compound  theory  remark  Kubo-Greenwood resistivity at 300 K [μΩ cm]
amorphous W0.52Hf0.08B0.4  DFT-r2SCAN  a learned potential made the glass  183